First-principles data

compound	symmetry	functional	cell volume V (22 atoms) [Å³]	volume per atom [Å³]
tetragonal Mn₄CaGe₆	I4̄2m	MACE-MPA-0 (machine-learned potential)	356.9	16.22